Computed values

* LiCaAlF6 (space group P-31c): r2SCAN αe 4.01, electron polaron binding energy Ep 262 meV, polaronic electron mass 1.5 m₀, effective LO phonon energy ħω_LO 62 meV
* ZnVF5 (space group P21/c, #14): r²SCAN+U shifted to the HSE06 gap long-wavelength limit of the optical refractive index n∞ 1.54, clamped-ion dielectric permittivity ε(∞) 2.37, refractive index at 589 nm 1.55, zero-frequency electronic birefringence Δn(0) 0.062, birefringence (λ = 589 nm) 0.065, Abbe number (νd) 56
* Ag6CrF12 (space group R-3): r2SCAN bulk modulus divided by modulus of rigidity 5.56, longitudinal sound velocity vL 3.84 km s⁻¹, transverse speed of sound 1.46 km s⁻¹, average sound velocity 1.66 km s⁻¹, characteristic Debye temperature Θ 203 K, minimum lattice contribution to the thermal conductivity 0.64 W/(m K)
* Y6Bi5S (space group C2/m, #12): r2SCAN density of states N(E) averaged over approximately EF ± 0.4 eV 0.224 states/eV per atom
* P4/mmm TiAl(110) on R-3m NaErS2(10-14): r²SCAN+rVV10 closest atomic contact across the interface 2.50 angstrom, interfacial dipole shift 0.92 eV
* KYFeCl6 (space group P312, #149): PBEsol average volume per atom 28.5 Å^3/atom
* Ca2MgPd4Ge3 (space group P-4m2): r2SCAN ħω_p (intraband, unscreened) 4.77 eV, minimum Drude plasma frequency over polarization directions 4.00 eV, lowest plasmon energy ħω_pl 12.76 eV, LSPR quality factor −ε′/ε″ (λ = 633 nm) 0.89, solar absorptance of an opaque sample 33 %, fraction of daylight transmitted by a 10-nm-thick film 45 %
* Pd4S (space group P-421c, #114), neutral V(Pd), Pd-rich chemical potentials: r2SCAN defect formation energy (no ionic relaxation) 0.76 eV, total magnetic moment change ΔM 0.0 Bohr magnetons
* Rb4YbI6 (space group R-3c, #167): r²SCAN+rVV10 I 5p-band center vs. VBM (occupied states) -4.23 eV
* SrCdCoF6 (space group P-31c, #163): HSE06 computed Eg 4.32 eV
* CaAlO(BO3) (space group Ccc2), Li on Ca's site: r²SCAN with HSE06 band edges (remark: further charges may be stable) ZPL (e⁻ capture at q = 0) 4.39 eV, relaxation energy for electron capture in charge state 0 1.48 eV, avg. phonon energy (e⁻ capture at q = 0) 92 meV, Huang–Rhys factor (lower bound) for electron capture in the 0 charge state 16.1, classical ΔEb for nonradiative electron capture at charge 0 1.43 eV, PL band maximum ħω_max for radiative capture of a CBM electron in charge state 0 2.91 eV
* Rh5IrPd2 (space group I4/mmm): r2SCAN width of the energy range where the principal components of Re ε differ in sign 0.00 eV, absorptive part ε2 of the interband dielectric function averaged from 800 to 2500 nm 102
* Bi2Se3 (space group C2/m, #12), O(Se), 4i, frac. coords. 0.17 0 0.14, growth conditions minimizing the defect's E_form: r²SCAN+rVV10 with HSE06 band edges E_form at the VBM (q = +2) 0.13 eV, E_form at the VBM (q = +1) 0.89 eV, E_form at the VBM (q = 0) 0.93 eV, E_form at the VBM (q = -1) 2.36 eV, E_form at the VBM (q = -2) 3.37 eV
* Ca2HfNbSe6 (space group P4/mmm, #123), cell parameters taken from Sr2HfNbSe6: HSE06 density of states N(E) averaged over approximately EF ± 0.2 eV 0.203 states/eV per atom
* TcI2F2 (space group Immm, #71): r²SCAN+rVV10 main component Vzz of the EFG tensor at Tc -15.5 ×10²¹ V/m², ηQ(Tc) 0.05, magnitude of CQ(Tc) 48.5 MHz, max. NQR freq. (Tc) 8.07 MHz, main component Vzz of the EFG tensor at F 10.4 ×10²¹ V/m², ηQ(F) 0.00
* rock salt PbTe: r²SCAN+D4 polycrystalline shear modulus G 26.9 GPa, tensile modulus (isotropic) 65.9 GPa, isotropic Poisson's ratio 0.224, elastic stiffness constant C11 116 GPa, elastic stiffness constant C12 1.7 GPa, elastic stiffness constant C13 1.7 GPa [expt.: shear modulus 21.1 GPa (rock salt, ultrasonic sound velocity), Young's modulus 58 GPa, Poisson's ratio 0.27 (cubic, 293 K, polycrystal average from single-crystal data), C11 108 GPa (NaCl structure, single crystal, 298 K, ultrasonic), C12 7.64 GPa (altaite, 298 K)]